Computed values

Q: What does r2SCAN meta-GGA give for In2Si2O7 (Fd-3m)?
A: The unit-cell volume (Z = 8) is 841.7 Å³ and the volume per atom is 9.565 Å³.

Q: What does r2SCAN meta-GGA give for Mo6RhGa intermetallic (Pm-3)?
A: The unit-cell volume is 121.1 Å³, the number of atoms in the cell is 8 and the volume per atom is 15.14 Å³.

Task: estimate the GGA-PBEsol result for ZnSiO3 (Cm).
Answer: unit-cell volume 199.0 Å³ and number of atoms in the cell 20

Q: What does r²SCAN+rVV10 give for PbSnTe2 (lead tin telluride) (R-3m)?
A: The unit-cell volume (hexagonal axes) is 395.6 Å³ and the number of formula units Z is 3.

Task: estimate the GGA-PBE result for PtBi2 intermetallic (P31m).
Answer: unit-cell volume (9 atoms) 244.5 Å³

Task: estimate the GGA-PBEsol result for Hf2W intermetallic (C2/m).
Answer: unit-cell volume (Z = 4) 230.5 Å³

Q: What does vdW-DF2 give for Mg2Ni3As (magnesium nickel arsenide) (R-3m)?
A: The unit-cell volume (hexagonal axes) is 267.5 Å³, the number of atoms in the cell is 18 and the volume per atom is 14.86 Å³.

Q: What does r²SCAN0 give for K2BaS2 (potassium barium sulfide) (I4/mmm)?
A: The unit-cell volume (Z = 2) is 296.6 Å³ and the volume per atom is 29.66 Å³.